First-principles data

1. AmO₂ [#141]: r2SCAN-L unit cell volume (12 atoms) 205.7 Å³
2. Cl₂OPu₂S [#115]: GGA-PBEsol unit cell volume 123.2 Å³, number of formula units Z 1, volume per atom 20.53 Å³
3. NbPt3S8 [P-3m1]: r2SCAN+D3(BJ) unit cell volume (12 atoms) 228.2 Å³, volume per atom 19.01 Å³
4. LiCdPO4 [Pna21]: r²SCAN unit cell volume (28 atoms) 324.2 Å³, volume per atom 11.58 Å³
5. Na4U3ZrN8 [R-3m]: r²SCAN unit cell volume (hexagonal axes) 694.1 Å³, number of formula units Z 3
6. RbBrCl2 [R-3m]: HSE unit cell volume (hexagonal axes) 386.6 Å³, number of formula units Z 3
7. AlInIr₂Rh₂Zn₂ [#111]: GGA-PBEsol unit cell volume (16 atoms) 224.9 Å³, volume per atom 14.06 Å³
8. CoFe₂Ni₃Pd₂ [#25]: PET-OMat-S (machine-learned potential) unit cell volume (Z = 1) 98.28 Å³
9. W [#229]: GGA-PBEsol unit cell volume (2 atoms) 31.45 Å³, volume per atom 15.72 Å³
10. AlO₃Sc [#160]: PBE+D3(BJ) unit cell volume (hexagonal axes) 167.4 Å³, number of formula units Z 3, volume per atom 11.16 Å³
11. Cd₃MgS₂Te₄Zn₂ [#8]: GGA-PBEsol unit cell volume 677.5 Å³, number of formula units Z 2
12. N₄Sc₃Ti [#221]: DFT-LDA unit cell volume (8 atoms) 83.01 Å³
13. SrCd2Cl6 [C2/m]: r²SCAN unit cell volume (18 atoms) 520.7 Å³
14. AlO₄P [#4]: HISS unit cell volume 193.6 Å³, number of atoms in the cell 12
15. BaReO3Cl3 [P21]: r²SCAN unit cell volume (16 atoms) 361.3 Å³
16. AlCs₂H₆Na [#225]: GGA-PBEsol unit cell volume 608.9 Å³, number of atoms in the cell 40, volume per atom 15.22 Å³
17. Mo₄W [#69]: EAM (force field) unit cell volume (20 atoms) 314.2 Å³
18. Ni₄O₈SiTi [#216]: rigid-ion Morse (force field) unit cell volume (56 atoms) 563.1 Å³
19. CdMg₃STe₃ [#160]: rSCAN unit cell volume (hexagonal axes) 744.6 Å³, number of formula units Z 3, volume per atom 31.02 Å³
20. AgS₂SeTa [#63]: GGA-PBEsol unit cell volume (20 atoms) 385.2 Å³
21. In₄PSb₃ [#215]: GGA-PBE unit cell volume 270.1 Å³, number of atoms in the cell 8
22. As₄Cu₄Ge₃SiZr₄ [#121]: r²SCAN unit cell volume 529.5 Å³, number of formula units Z 2
23. Au₃Ga₈Tb₃ [#71]: r²SCAN unit cell volume 523.6 Å³, number of atoms in the cell 28, volume per atom 18.70 Å³
24. O₄TiZr [#65]: GGA-PBE unit cell volume 142.6 Å³, number of atoms in the cell 12
25. BrCaSeTl [#160]: r2SCAN+rVV10 unit cell volume (hexagonal axes, 12 atoms) 370.1 Å³, volume per atom 30.84 Å³
26. C₂CaRu₂ [#139]: r2SCAN+SOC unit cell volume (Z = 2) 142.4 Å³, volume per atom 14.24 Å³
27. CGe3Si [Imm2]: r2SCAN+rVV10 unit cell volume 348.7 Å³, number of atoms in the cell 20
28. As₄Ga₂Sr₃ [#12]: GGA-PBEsol unit cell volume (18 atoms) 463.6 Å³
29. Co₃NiPt₄ [#139]: MACE-MPA-0 (machine-learned potential) unit cell volume 216.4 Å³, number of formula units Z 2
30. FeMnS₂ [#164]: r²SCAN unit cell volume (Z = 1) 63.92 Å³
31. CaF₄Yb [#129]: r²SCAN unit cell volume 165.7 Å³, number of atoms in the cell 12
32. NiNb2O6 [P42/mnm]: r2SCAN+U unit cell volume (18 atoms) 203.8 Å³